formula  space group  method  remark  result
Rb3CoH6  Fm-3m  SevenNet-l3i5 (machine-learned potential)  -  VRH shear modulus G 13.85 GPa; VRH Young's modulus 36.01 GPa; elastic tensor component C11 51.55 GPa; elastic tensor component C12 19.23 GPa; elastic tensor component C44 12.49 GPa; Poisson's ratio (Voigt–Reuss–Hill average) 0.300
rhombohedral Ru3AgCo3  R3m  PET-OMat-S (machine-learned potential)  -  VRH shear modulus G 92.36 GPa; VRH Young's modulus 238.8 GPa; elastic tensor component C11 374.5 GPa; elastic tensor component C12 143.2 GPa; elastic tensor component C13 96.38 GPa; elastic tensor component C33 320.3 GPa
trigonal NaSrRhF6  P312  PBEsol  -  VRH shear modulus G 21.02 GPa; VRH Young's modulus 56.23 GPa; elastic tensor component C11 82.01 GPa; elastic tensor component C12 47.21 GPa
rhombohedral Nb2PtCo3  R-3m  MACE-MPA-0 (machine-learned potential)  -  VRH shear modulus G 78.66 GPa; VRH Young's modulus 211.9 GPa; elastic tensor component C11 360.0 GPa; elastic tensor component C12 194.4 GPa; elastic tensor component C13 169.8 GPa; elastic tensor component C33 299.4 GPa
Al2SSe2  Imm2  PET-OMat-S (machine-learned potential)  -  VRH shear modulus G 16.97 GPa; VRH Young's modulus 41.18 GPa; Poisson's ratio (Voigt–Reuss–Hill average) 0.213; isotropic aggregate V_P 3.805 km/s; aggregate shear-wave velocity V_S 2.298 km/s; θ_D^el 258.0 K
trigonal BaRhBiO6  P-31m  MACE-MPA-0 (machine-learned potential)  -  VRH shear modulus G 22.13 GPa; VRH Young's modulus 59.99 GPa; ω_max(Γ) of the simulation cell 594.0 cm⁻¹; total-energy difference E − E(ordered P312) 20.88 meV atom⁻¹; Poisson's ratio (Voigt–Reuss–Hill average) 0.355; isotropic aggregate V_P 4.093 km/s
orthorhombic Ta11Cr  Cmmm  PET-OMat-S (machine-learned potential)  -  VRH shear modulus G 35.17 GPa; VRH Young's modulus 99.35 GPa; Poisson's ratio (Voigt–Reuss–Hill average) 0.412; isotropic aggregate V_P 3.847 km/s; aggregate shear-wave velocity V_S 1.486 km/s; θ_D^el 192.3 K
orthorhombic TiMoRuPt  Ama2  SevenNet-0 (machine-learned potential)  doubtful: the cell is unstable against strain in DFT  VRH shear modulus G 42.62 GPa; VRH Young's modulus 120.5 GPa; Poisson's ratio (Voigt–Reuss–Hill average) 0.414; isotropic aggregate V_P 4.949 km/s; aggregate shear-wave velocity V_S 1.893 km/s; θ_D^el 257.2 K